Computed values

formula, symmetry, case, measured, theory, remark, result
PrCu₄Al intermetallic, "Cmmm, No. 65", -, -, r²SCAN, -, crystal density 7.36 g cm⁻³; E_compound − E_competing phases -6 meV atom⁻¹; density of states at the Fermi level 0.48 per eV per atom
La₂SbN, "P2₁/m, No. 11", -, -, r²SCAN, -, crystal density 6.32 g cm⁻³; E_compound − E_competing phases -41 meV atom⁻¹; cohesive energy (E_coh) 5.39 eV per atom
Ti₂Zn₃Sn intermetallic, "Cmcm, No. 63", -, -, r²SCAN, -, crystal density 7.04 g cm⁻³; E_compound − E_competing phases 28 meV atom⁻¹; cohesive energy (E_coh) 3.11 eV per atom; density of states at the Fermi level 0.46 per eV per atom
CuIn₂ intermetallic, "R3̄m, No. 166", -, -, GGA-PBEsol, -, crystal density 7.890 g cm⁻³; mean nearest-neighbour (NN) spacing 2.706 Å; lattice parameter along the a axis 3.340 Å; cell length c 19.16 Å; Cu-site bond length averaged over the 12 nearest neighbours 3.023 Å
NiTi₁₁O₂₄ (nickel titanium oxide), "C222, No. 21", -, -, r2SCAN+U, -, crystal density 3.95 g cm⁻³; E_compound − E_competing phases 46 meV atom⁻¹
MnFe2O4, R-3, -, "MnFe2O4 (spinel, Fd-3m): density 5 g/cm³ (293 K)", r²SCAN, -, crystal density 3.95 g cm⁻³; E_compound − E_competing phases 49 meV atom⁻¹; cohesive energy (E_coh) 5.16 eV per atom
a-Sb₀.₄₈Te₀.₅₂, -, -, -, r2SCAN+rVV10, a learned potential made the glass, mass per unit volume 5.862 g cm⁻³; elastic modulus 21.2 GPa; formation energy E_f 0.0250 eV per atom
MgWAg₂ intermetallic, "P4/nmm, No. 129", -, -, r²SCAN, -, crystal density 10.23 g cm⁻³; E_compound − E_competing phases 55 meV atom⁻¹
Ba3NiTe4, Cmcm, -, -, r²SCAN, -, crystal density 5.26 g cm⁻³; E_compound − E_competing phases 26 meV atom⁻¹; cohesive energy (E_coh) 4.09 eV per atom; density of states at the Fermi level 0.23 per eV per atom
RuSe₂ (ruthenium selenide), "Pa3̄, No. 205", -, "density 8.25 g/cm³ (pyrite), cohesive energy 4.59 eV per atom (heats of formation)", r2SCAN+rVV10, -, crystal density 8.16 g cm⁻³; E_compound − E_competing phases -204 meV atom⁻¹; cohesive energy (E_coh) 4.58 eV per atom
Ga₃O₄ (gallium oxide), "R3̄m, No. 166", -, -, r²SCAN, -, crystal density 5.43 g cm⁻³; E_compound − E_competing phases 243 meV atom⁻¹; cohesive energy (E_coh) 4.59 eV per atom; density of states at the Fermi level 0.12 per eV per atom
MgNiSi (magnesium nickel silicide), "Pnma, No. 62", -, -, r²SCAN, -, crystal density 4.37 g cm⁻³; E_compound − E_competing phases -24 meV atom⁻¹; cohesive energy (E_coh) 4.11 eV per atom; density of states at the Fermi level 0.36 per eV per atom
a-Ge₀.₃₆As₀.₂₉Se₀.₃₅, -, -, -, r2SCAN+rVV10, a learned potential made the glass, mass per unit volume 4.768 g cm⁻³; elastic modulus 31.234 GPa; average atomic coordination 3.007; average bond length 2.458 Å; formation energy E_f -0.049 eV per atom
ZrP₂O₆F₂, "P3̄m1, No. 164", -, -, r2SCAN+D4, -, crystal density 3.16 g cm⁻³; E_compound − E_competing phases -30 meV atom⁻¹
Hf₃Ti₂Ga₃ intermetallic, "P6₃/mcm, No. 193", -, -, r²SCAN, -, crystal density 9.65 g cm⁻³; E_compound − E_competing phases -48 meV atom⁻¹; cohesive energy (E_coh) 5.21 eV per atom; density of states at the Fermi level 0.55 per eV per atom
MgO, Fm-3m, no spin, "MgO (magnesia, Fm-3m): density 3.58 g/cm³", r2SCAN+U+rVV10, -, crystal density 3.62 g cm⁻³
BaCaPd₂O₅ (barium calcium palladium oxide), "R3, No. 146", -, -, r²SCAN, -, crystal density 5.70 g cm⁻³; E_compound − E_competing phases 119 meV atom⁻¹; cohesive energy (E_coh) 4.63 eV per atom; density of states at the Fermi level 0.28 per eV per atom
Rb₂CuNiCl₆ (rubidium copper nickel chloride), "I4/mmm, No. 139", -, -, r2SCAN+U, -, crystal density 3.52 g cm⁻³
AuScO (gold scandium oxide), "P1̄, No. 2", -, -, r²SCAN, -, crystal density 9.68 g cm⁻³; E_compound − E_competing phases 99 meV atom⁻¹; cohesive energy (E_coh) 5.78 eV per atom; density of states at the Fermi level 0.19 per eV per atom
BiCuNi₂O₄ (bismuth copper nickel oxide), "Cmce, No. 64", spin-restricted, -, r2SCAN+rVV10, -, crystal density 7.98 g cm⁻³; cohesive energy (E_coh) 4.48 eV per atom
erbium aluminum garnet (Er₃Al₅O₁₂), -, -, density 6.43 g/cm³ (garnet), PBE0, -, crystal density 6.48 g cm⁻³; E_compound − E_competing phases -25 meV atom⁻¹
LiMgPtGa, P-3m1, -, -, GGA-PBEsol, -, crystal density 7.52 g cm⁻³; E_compound − E_competing phases 45 meV atom⁻¹; density of states at the Fermi level 0.38 per eV per atom
SmEr₉Bi₂Pt₂Sn₇Ge₂SiO₄₂, "C2/m, No. 12", -, -, r²SCAN, -, crystal density 8.59 g cm⁻³; E_compound − E_competing phases 41 meV atom⁻¹
YSe₂ (yttrium selenide), "P2₁/c, No. 14", spin-restricted, -, r2SCAN+rVV10, -, crystal density 5.96 g cm⁻³; cohesive energy (E_coh) 5.09 eV per atom